Hf3 Ni1 Rh2 (P4/mmm) / r2SCAN / volume of the conventional unit cell (6 atoms) 101.1 Å³ / volume per atom 16.85 Å³